C₂₀H₁₆Cl₄ in P-1, no. 2 by r²SCAN+rVV10 -> me* (DOS) 7.4 m0, electron effective density of states (Nc) at 300 K 5e+20 cm⁻³, CB1–CB2 separation 0.00 eV, effective mass of holes 8.0 m0, density-of-states mass md* for holes 6.4 m0, Nv at 300 K 4e+20 cm⁻³
LiHo₃Ge₂O₈F₂ in C2/c, no. 15 by r2SCAN -> me* (DOS) 0.50 m0, electron effective density of states (Nc) at 300 K 8.9e+18 cm⁻³, CB1–CB2 separation 1.31 eV
Ga2AmSe4 in Cccm by r²SCAN+rVV10 -> me* (DOS) 0.32 m0, electron effective density of states (Nc) at 300 K 4.6e+18 cm⁻³, energy separation to the next conduction band of the same spin 1.05 eV, effective mass of holes 39 m0, density-of-states mass md* for holes 26 m0, Nv at 300 K 3.4e+21 cm⁻³
Pb₂US₄Br in C2/m, no. 12 by r²SCAN+rVV10 -> me* (DOS) 9.3 m0, electron effective density of states (Nc) at 300 K 7.1e+20 cm⁻³, energy separation to the next conduction band of the same spin 0.05 eV, effective mass of holes 15 m0, density-of-states mass md* for holes 4.8 m0, Nv at 300 K 2.6e+20 cm⁻³
Li₁₀PbSi₂O₁₀ in C2/m, no. 12 by r2SCAN -> me* (DOS) 1.9 m0, electron effective density of states (Nc) at 300 K 6.7e+19 cm⁻³, CB1–CB2 separation 0.80 eV, effective mass of holes 5.7 m0, density-of-states mass md* for holes 6.7 m0, Nv at 300 K 4.3e+20 cm⁻³
Sr4AsBr5 in C2/m by r²SCAN+rVV10 -> me* (DOS) 0.89 m0, electron effective density of states (Nc) at 300 K 2.1e+19 cm⁻³, CB1–CB2 separation 0.36 eV, effective mass of holes 1.1 m0, density-of-states mass md* for holes 2.2 m0, Nv at 300 K 8.1e+19 cm⁻³
Li₂Pb₃NpSe₆ in C2/m, no. 12 by r²SCAN+rVV10 -> me* (DOS) 7.7 m0, electron effective density of states (Nc) at 300 K 5.4e+20 cm⁻³, energy separation to the next conduction band of the same spin 0.00 eV, effective mass of holes 0.63 m0, density-of-states mass md* for holes 0.83 m0, Nv at 300 K 1.9e+19 cm⁻³
C₁₈H₁₂BrNO₃ in P1, no. 1 by r²SCAN+rVV10 -> me* (DOS) 19 m0, electron effective density of states (Nc) at 300 K 2e+21 cm⁻³, CB1–CB2 separation 0.04 eV, effective mass of holes 20 m0, density-of-states mass md* for holes 8.5 m0, Nv at 300 K 6.2e+20 cm⁻³
HgAs₂ in P-3m1, no. 164 by r²SCAN+rVV10 -> me* (DOS) 0.65 m0, electron effective density of states (Nc) at 300 K 1.3e+19 cm⁻³, CB1–CB2 separation 1.23 eV, effective mass of holes 0.26 m0, density-of-states mass md* for holes 0.94 m0, Nv at 300 K 2.3e+19 cm⁻³
MgCoP₂O₇ in P2₁/c, no. 14 by r²SCAN+U -> me* (DOS) 27 m0, electron effective density of states (Nc) at 300 K 3.5e+21 cm⁻³, energy separation to the next conduction band of the same spin 0.09 eV, density-of-states mass md* for holes 17 m0, Nv at 300 K 1.8e+21 cm⁻³, ΔE to next VB (same spin) 0.10 eV
LaBi₃Te₆ in P2₁/m, no. 11 by r²SCAN+rVV10 -> me* (DOS) 1.7 m0, electron effective density of states (Nc) at 300 K 5.4e+19 cm⁻³, CB1–CB2 separation 0.02 eV, effective mass of holes 0.90 m0, density-of-states mass md* for holes 1.1 m0, Nv at 300 K 3e+19 cm⁻³
spinel ZnIn₂O₄ by r2SCAN -> me* (DOS) 0.22 m0, electron effective density of states (Nc) at 300 K 2.5e+18 cm⁻³, CB1–CB2 separation 3.58 eV, effective mass of holes 5.2 m0, density-of-states mass md* for holes 26 m0, Nv at 300 K 3.2e+21 cm⁻³
NaLiS in Pnma by r2SCAN -> me* (DOS) 0.34 m0, electron effective density of states (Nc) at 300 K 4.9e+18 cm⁻³, CB1–CB2 separation 1.27 eV, effective mass of holes 1.5 m0, density-of-states mass md* for holes 2.3 m0, Nv at 300 K 8.5e+19 cm⁻³
Fr₂ReI₆ in Fm-3m, no. 225 by r²SCAN+rVV10 -> me* (DOS) 1.8 m0, electron effective density of states (Nc) at 300 K 6.3e+19 cm⁻³, energy separation to the next conduction band of the same spin 0.15 eV, effective mass of holes 1.3 m0, density-of-states mass md* for holes 3.1 m0, Nv at 300 K 1.3e+20 cm⁻³
CuAlGeSe4 in I-4 by r2SCAN -> me* (DOS) 0.72 m0, electron effective density of states (Nc) at 300 K 1.5e+19 cm⁻³, CB1–CB2 separation 1.07 eV, effective mass of holes 0.93 m0, density-of-states mass md* for holes 2.8 m0, Nv at 300 K 1.2e+20 cm⁻³
RaSrSiS₄ in P2₁/m, no. 11 by r²SCAN+rVV10 -> me* (DOS) 2.1 m0, electron effective density of states (Nc) at 300 K 7.6e+19 cm⁻³, CB1–CB2 separation 0.10 eV, effective mass of holes 1.4 m0, density-of-states mass md* for holes 4.6 m0, Nv at 300 K 2.5e+20 cm⁻³
K₂RuO₂F₄ in C2/m, no. 12 by r2SCAN -> me* (DOS) 14 m0, electron effective density of states (Nc) at 300 K 1.4e+21 cm⁻³, CB1–CB2 separation 0.05 eV, effective mass of holes 12 m0, density-of-states mass md* for holes 23 m0, Nv at 300 K 2.7e+21 cm⁻³
Nb3Cl8 in P-3m1 by r²SCAN+rVV10 -> me* (DOS) 9.7 m0, electron effective density of states (Nc) at 300 K 7.5e+20 cm⁻³, energy separation to the next conduction band of the same spin 0.28 eV, effective mass of holes 5.1 m0, density-of-states mass md* for holes 3.9 m0, Nv at 300 K 1.9e+20 cm⁻³
CsSb₂F₇ in C2/c, no. 15 by r2SCAN -> me* (DOS) 6.7 m0, electron effective density of states (Nc) at 300 K 4.4e+20 cm⁻³, CB1–CB2 separation 0.00 eV, effective mass of holes 5.9 m0, density-of-states mass md* for holes 5.4 m0, Nv at 300 K 3.2e+20 cm⁻³
Fr₃Pb₂F₇ in I4/mmm, no. 139 by r2SCAN -> me* (DOS) 0.99 m0, electron effective density of states (Nc) at 300 K 2.5e+19 cm⁻³, CB1–CB2 separation 0.00 eV, effective mass of holes 0.63 m0, density-of-states mass md* for holes 1.3 m0, Nv at 300 K 3.5e+19 cm⁻³
Ca₄MnO₅ in I4/m, no. 87 by r²SCAN+U -> me* (DOS) 1.7 m0, electron effective density of states (Nc) at 300 K 5.5e+19 cm⁻³, energy separation to the next conduction band of the same spin 0.00 eV, effective mass of holes 49 m0, density-of-states mass md* for holes 23 m0, Nv at 300 K 2.7e+21 cm⁻³
IrH₂Cl₆ in C2/c, no. 15 by r²SCAN+rVV10 -> me* (DOS) 11 m0, electron effective density of states (Nc) at 300 K 8.6e+20 cm⁻³, energy separation to the next conduction band of the same spin 1.85 eV, effective mass of holes 5.2 m0, density-of-states mass md* for holes 6.0 m0, Nv at 300 K 3.7e+20 cm⁻³
C₄H₄N₄O₂ in Pccn, no. 56 by r²SCAN+rVV10 -> me* (DOS) 7.7 m0, electron effective density of states (Nc) at 300 K 5.4e+20 cm⁻³, CB1–CB2 separation 0.00 eV, effective mass of holes 6.7 m0, density-of-states mass md* for holes 7.2 m0, Nv at 300 K 4.9e+20 cm⁻³
Sr₃MnTi₂O₉ in P-3m1, no. 164 by r²SCAN+U -> me* (DOS) 2.0 m0, electron effective density of states (Nc) at 300 K 7e+19 cm⁻³, energy separation to the next conduction band of the same spin 0.01 eV, effective mass of holes 1.9 m0, density-of-states mass md* for holes 4.9 m0, Nv at 300 K 2.7e+20 cm⁻³